With PET-OMat-S (machine-learned potential), we obtain for CuIn2 (space group P-3m1) a unit cell volume of 63.10 Å³, a number of formula units Z of 1 and a volume per atom of 21.03 Å³.
With PET-MAD-S 1.6 (machine-learned potential), we obtain for SrGeH6 (space group R-3m) a unit cell volume (hexagonal axes) of 252.1 Å³ and a number of formula units Z of 3.
With HSE06, we obtain for ordered PbCdS0.5Se1.5 (space group Pm) a unit cell volume of 203.1 Å³, a number of atoms in the cell of 8 and a volume per atom of 25.38 Å³.
With r2SCAN, we obtain for half-Heusler PbAuDy a unit cell volume (Z = 4) of 311.0 Å³ and a volume per atom of 25.92 Å³.
Calculations on AlPt5 (space group Cmmm) with PBEsol yield a unit cell volume of 176.7 Å³ and a number of formula units Z of 2.
With r2SCAN, we obtain for Ga5Co6Ge2 (space group R-3m) a unit cell volume (hexagonal axes, 39 atoms) of 479.7 Å³.
With r2SCAN+D3(BJ), we obtain for MoSe2 (space group P21/m) a unit cell volume (6 atoms) of 127.6 Å³ and a volume per atom of 21.27 Å³.
Calculations on Ni2PtCo (space group F222) with HISS (remark: doubtful: the cell isn't fully relaxed) yield a unit cell volume (16 atoms) of 210.7 Å³.
Calculations on Al3PAsSb (space group P3m1) with SCAN yield a unit cell volume (6 atoms) of 144.1 Å³.
Calculations on cubic perovskite CdRbF3 with r2SCAN+rVV10 yield a unit cell volume (Z = 1) of 85.61 Å³ and a volume per atom of 17.12 Å³.
Calculations on WMoC (space group P-3m1) with HSE06 yield a unit cell volume of 73.92 Å³ and a number of atoms in the cell of 6.
Calculations on W2LuRbO8 (space group I-4) with HSE06 yield a unit cell volume (24 atoms) of 339.4 Å³ and a volume per atom of 14.14 Å³.